Computed values

r2SCAN+rVV10 run on Tl3USn2S6 (C2/m) finished: CBM effective mass = 4.50 m₀